Computed values

According to GGA-PBEsol, orthorhombic BaPbTi$_2$O$_6$ (Pmm2) has a unit cell volume of 126.4 Å³ and a number of atoms in the cell of 10.
According to r²SCAN, orthorhombic RhWO$_5$ (Pmma) has a volume of the conventional unit cell (Z = 2) of 158.9 Å³.
According to r²SCAN, cubic ZrNiCuIn (F$\bar{4}$3m) has a unit cell volume of 252.7 Å³, a number of formula units Z of 4 and a volume per atom of 15.79 Å³.
At the r²SCAN level, Cd2Zn5S5Se2 (R3m) shows a volume of the conventional unit cell (hexagonal axes) of 926.5 Å³ and a number of atoms in the cell of 42.